{"compound": "CuCoTe₄", "space_group": "P2₁/c", "method": "GGA-PBE", "unit-cell volume [Å³]": 278.5, "number of atoms in the cell": 12}
{"compound": "HfPbSr₂O₆", "space_group": "Fm3̄m", "method": "MACE-MPA-0 (machine-learned potential)", "unit-cell volume (Z = 4) [Å³]": 594.6}
{"compound": "SnCoRh₂", "space_group": "I4/mmm", "method": "r²SCAN", "unit-cell volume (8 atoms) [Å³]": 117.6, "volume per atom [Å³]": 14.70}
{"compound": "AgPtTi₄", "space_group": "P4/mmm", "method": "AM05", "unit-cell volume [Å³]": 97.41, "number of atoms in the cell": 6}
{"compound": "TiPdTe₂", "space_group": "Pmn2₁", "method": "GGA-PBEsol", "unit-cell volume [Å³]": 199.9, "number of formula units Z": 2, "volume per atom [Å³]": 24.99}
{"compound": "PtPdScY", "space_group": "Amm2", "method": "r²SCAN", "unit-cell volume [Å³]": 163.4, "number of atoms in the cell": 8, "volume per atom [Å³]": 20.43}
{"compound": "In₂Cd₂AuRh", "space_group": "P4/mmm", "method": "r²SCAN", "unit-cell volume (24 atoms) [Å³]": 532.3, "volume per atom [Å³]": 22.18}
{"compound": "L12 Pt₃Ti", "method": "r²SCAN", "unit-cell volume [Å³]": 60.28, "number of formula units Z": 1}
{"compound": "V₂NaO₂F₅", "space_group": "I4/mmm", "method": "r2SCAN+rVV10", "unit-cell volume (Z = 2) [Å³]": 229.6}
{"compound": "ordered Cd₀.₅Zn₀.₅O", "space_group": "R3m", "method": "DFT-LDA", "unit-cell volume (hexagonal axes) [Å³]": 161.9, "number of atoms in the cell": 12}
{"compound": "InHgCsI₆", "space_group": "P312", "method": "r²SCAN", "unit-cell volume [Å³]": 448.1, "number of atoms in the cell": 9}
{"compound": "CdPt₂Rh", "space_group": "C2/m", "method": "vdW-DF2", "unit-cell volume (8 atoms) [Å³]": 141.8}
{"compound": "CuSc₃O", "space_group": "R3̄c", "method": "r2SCAN+rVV10", "unit-cell volume (hexagonal axes) [Å³]": 474.0, "number of atoms in the cell": 30}
{"compound": "Ir₄PaGd", "space_group": "F4̄3m", "method": "r²SCAN", "unit-cell volume (Z = 4) [Å³]": 430.8}
{"compound": "AgInSe2", "space_group": "Pna21", "method": "PET-OMat-S+D3(BJ) (machine-learned potential)", "unit-cell volume (16 atoms) [Å³]": 444.6, "volume per atom [Å³]": 27.79}
{"compound": "Ru₃MnAs₈", "space_group": "P2/m", "method": "r²SCAN", "unit-cell volume (12 atoms) [Å³]": 204.7}
{"compound": "CuPdHf", "space_group": "P4/nmm", "method": "r²SCAN", "unit-cell volume (Z = 2) [Å³]": 95.88, "volume per atom [Å³]": 15.98}
{"compound": "InRu₂Y₃", "space_group": "P4/mmm", "method": "r2SCAN+SOC", "unit-cell volume (Z = 1) [Å³]": 131.7}
{"compound": "Ga2Al4N3P3", "space_group": "Cm", "method": "r²SCAN", "unit-cell volume [Å³]": 361.4, "number of atoms in the cell": 24}
{"compound": "FeRuZrSc", "space_group": "F4̄3m", "method": "HSE", "unit-cell volume (16 atoms) [Å³]": 256.6}
{"compound": "Mo₄WTi₅Ta₂", "space_group": "I4/mmm", "method": "MACE-MPA-0 (machine-learned potential)", "unit-cell volume (Z = 2) [Å³]": 396.4}
{"compound": "Ir₇Ru", "space_group": "Fm3̄m", "method": "GFN1-xTB (tight binding)", "unit-cell volume (32 atoms) [Å³]": 480.7}
{"compound": "Ga₂Ta₄C", "space_group": "Pbam", "method": "GGA-PBEsol", "unit-cell volume (14 atoms) [Å³]": 216.8}
{"compound": "rock-salt CeS", "method": "MS2", "unit-cell volume (8 atoms) [Å³]": 192.0, "volume per atom [Å³]": 24.00}
{"compound": "Ag₃La₁₂KGe₄S₂₈", "space_group": "P3", "method": "r2SCANh", "unit-cell volume (Z = 1) [Å³]": 1124, "volume per atom [Å³]": 23.41}
{"compound": "MgPd6In", "space_group": "P4/mmm", "method": "GGA-PBEsol", "unit-cell volume (Z = 1) [Å³]": 122.2, "volume per atom [Å³]": 15.27}
{"compound": "TaTi₂CN₂", "space_group": "P4/nmm", "method": "r²SCAN", "unit-cell volume (12 atoms) [Å³]": 121.2}
{"compound": "La3AgGa2", "space_group": "P4/mmm", "method": "r²SCAN", "unit-cell volume (6 atoms) [Å³]": 162.7, "volume per atom [Å³]": 27.11}
{"compound": "NiMgF₄", "space_group": "Cmmm", "method": "MACE-MPA-0 (machine-learned potential)", "unit-cell volume [Å³]": 136.8, "number of atoms in the cell": 12}
{"compound": "AgPd₂Ir", "space_group": "P4/mmm", "method": "r²SCAN", "unit-cell volume (Z = 1) [Å³]": 61.24, "volume per atom [Å³]": 15.31}
{"compound": "Cd2SSe", "space_group": "P-6m2", "method": "r²SCAN", "unit-cell volume (4 atoms) [Å³]": 87.97}
{"compound": "NbTaSb₂", "space_group": "Pmm2", "method": "PET-MAD-S 1.6 (machine-learned potential)", "unit-cell volume [Å³]": 171.0, "number of formula units Z": 2}